Computed values

compound, symmetry, functional, result
monoclinic Ba4GdO12Pt3, C2/m, DFT-r2SCAN, field gradient Vzz (Gd) -4.01 ×10²¹ V/m²; field gradient's asymmetry (Gd) 0.16; quadrupole coupling size (Gd) 123 MHz; highest NQR line (Gd) 61.8 MHz
trigonal C3N3Si2Ti8, P-3m1, DFT-r2SCAN, field gradient Vzz (Si) -8.15 ×10²¹ V/m²; field gradient's asymmetry (Si) 0.00